Simulation summary

crystal & symmetry & method & Z_VBM & quasiparticle renormalization factor Z at the CBM \\
\hline
hexagonal AgCuAl2O4 & P-6m2, No. 187 & GW (G0W0 from r2SCAN) & 0.69 & 0.77 \\
tetragonal CuZn2GaTe4 & I-42m, No. 121 & GW (G0W0 from r2SCAN) & 0.75 & 0.79 \\
monoclinic ScV2O6 & Cm, No. 8 & GW (G0W0 from r2SCAN) & 0.66 & 0.68 \\